First-principles data

Sr₂AsI [R3̄m, no. 166] by r²SCAN+rVV10 => distance to the next valence band 0.00 eV
SrBi₂Se₄ [Cmcm, no. 63] by r²SCAN+rVV10 => distance to the next valence band 0.04 eV
BaPdP₂O₇ [Pnma, no. 62] by r²SCAN => distance to the next valence band 0.00 eV
C10H14F3NO3S [P21] by r²SCAN+rVV10 => distance to the next valence band 0.19 eV
TaTe₂Cl₆ [P1̄, no. 2] by r²SCAN+rVV10 => distance to the next valence band 0.11 eV
RbBi2(SeO3)F5 [P21/c] by r²SCAN => distance to the next valence band 0.34 eV
pyrochlore Lu₂Ti₂O₇ [Fd3̄m, no. 227] by r²SCAN => distance to the next valence band 0.00 eV
AlBO₃ [Pnma, no. 62] by r²SCAN => distance to the next valence band 0.03 eV